First-principles data

compound  space group  system  method  remark  result
Al₄NP₂Sb  P4̄m2, tetragonal  biaxially strained by +1.6% in the (110) plane  SOGGA  -  DOS within ~0.2 eV of E_F 0.054 states/eV per atom; strain energy 4.132 meV per atom; average in-plane normal stress (+ tensile, − compressive) 2.164 GPa
AlNi₂Zr₂  P4/mbm, tetragonal  -  DFT-r2SCAN  -  electronic density of states at the Fermi level N(E_F) 0.60 per eV per atom
AlMnV  I4mm, tetragonal  -  DFT-r2SCAN  -  electronic density of states at the Fermi level N(E_F) 0.31 per eV per atom
Rb3Hg2MnCl9  P-3m1  -  r2SCAN+U+rVV10 shifted to the HSE06 gap  -  refractive index in the long-wavelength limit 1.90; high-frequency dielectric constant 3.61; real part of the complex refractive index at 589 nm 2.01; long-wavelength refractive-index anisotropy 0.007; optical anisotropy Δn (589 nm) 0.032; E_onset (direct absorption, α = 1/μm) 2.55 eV
SnCsFBr₂  P2₁/m, monoclinic  at 1.5 GPa  BEEF-vdW  -  computed bandgap energy 2.9 eV
Y2InSn3  Cmmm  (151) surface  DFT-r2SCAN  -  work function φ 3.7 eV
As₂Se₃  Pnma, orthorhombic  antisite Se on the As sublattice (Se_As), 4c site (0.37, 0.25, 0.96)  r2SCAN+rVV10 with HSE06 band edges  The perfect crystal gains by a distortion that a defect or a carrier set off in another calculation, so it is probably unstable at 0 K, and these numbers are for the undistorted form  (+/−) transition level above the valence band 0.71 eV; (+/−) transition level below the conduction band 0.57 eV
Bi₂Sc₂Ba₂S  I4/mmm, tetragonal  -  r2SCAN+rVV10  -  Ba 5d projected DOS at the Fermi level (states/eV per Ba atom) 1.30; Sc 3d projected DOS at the Fermi level (states/eV per Sc atom) 1.48; Bi 6s projected DOS at the Fermi level (states/eV per Bi atom) 0.011; Bi 6p projected DOS at the Fermi level (states/eV per Bi atom) 0.11; S 3p projected DOS at the Fermi level (states/eV per S atom) 0.058
C₆H₁₄CuN₈O₁₀  P1̄, triclinic  -  r2SCAN+rVV10  -  energy above the convex hull 287 meV per atom; E_coh per atom 4.35 eV per atom; ρ_calc 1.99 g/cm³
BaPbGa4O8  Imm2  -  DFT-r2SCAN  -  principal component of the electric field gradient at the gallium site 2.70 ×10²¹ V/m²; EFG asymmetry parameter η at the Ga site 0.88; modulus of the gallium nuclear quadrupole coupling e²Qq/h 11.1 MHz; highest Ga NQR frequency 6.25 MHz
ZnIr₄Nb₃  P4/mmm, tetragonal  -  DFT-r2SCAN  -  elastic modulus c11 383 GPa; elastic modulus c12 170 GPa; elastic modulus c13 210 GPa; elastic modulus c33 368 GPa; elastic modulus c44 128 GPa; elastic modulus c66 71.8 GPa
Cs₂PdN₂O₄Cl₂  P1̄, triclinic  -  r2SCAN shifted to the HSE06 gap  -  refractive index in the long-wavelength limit 1.70; high-frequency dielectric constant 2.88; real part of the complex refractive index at 589 nm 1.74; long-wavelength refractive-index anisotropy 0.175; optical anisotropy Δn (589 nm) 0.224; Abbe number (ν_d) 20
Pd₈Fe₃  I4/mmm, tetragonal  -  DFT-r2SCAN  -  V/N 14 A^3/atom
Sb₃AsTe₆  P2₁/m, monoclinic  n-type conduction  HSE06 + SOC  -  peak thermoelectric power factor per relaxation time at 300 K 4.0 ×10¹⁰ W/(m K² s); peak thermoelectric power factor per relaxation time at 600 K 8.2 ×10¹⁰ W/(m K² s); peak thermoelectric power factor per relaxation time at 900 K 14 ×10¹⁰ W/(m K² s)
Cs2MgMnH6  P-3m1  -  DFT-r2SCAN  -  Bader volume averaged over Cs sites 39.3 Å3; Bader volume averaged over Mg sites 6.1 Å3; Bader volume averaged over Mn sites 12.3 Å3; Bader volume averaged over H sites 12.3 Å3
P21/m HfS3(001) on Fd-3m Bi2Sn2O7(110)  -  -  r2SCAN+rVV10 with HSE06 band edges  -  valence band step from Bi₂Sn₂O₇ to HfS₃ -0.08 eV